Simulation summary

Compound & Space group & Method & E$_f$ [eV per atom] & measured \\
\hline
CaLaPdCu & F-43m & PBEsol & -0.38 & - \\
MgSrZn$_2$O$_4$ & I$\bar{4}$2m & r²SCAN & -2.23 & - \\
cyclodecasulfur (elemental sulfur) & - & HSE06+D3 & 0.03 & S (monoclinic, P21/c): formation enthalpy = 0.3 kJ/mol, or 0.00311 eV/atom (298 K) \\
ZrHfO$_4$ & R$\bar{3}$m & PBEsol & -3.51 & - \\
Be2Zn4Se4STe & P1 & PET-MAD-S 1.6 (machine-learned potential) & -0.81 & - \\
Ba2CaCu2HgO6 & P4/mmm & r²SCAN & -1.89 & - \\
Nb$_2$PtSi$_2$ & Immm & MS-PBEl & -0.74 & - \\
Cu$_4$Al & P2$_1$3 & r²SCAN & -0.12 & - \\
TaV$_2$P & Cmcm & r²SCAN & -0.76 & - \\
antifluorite Mg2Sn & Fm-3m & r²SCAN0 & -0.30 & formation enthalpy = -18.3 kcal/mol (298 K) \\
In3AlO6 & Ia-3 & r²SCAN & -2.15 & - \\
CsKAs$_3$ & Fmmm & HSE06 & -0.48 & - \\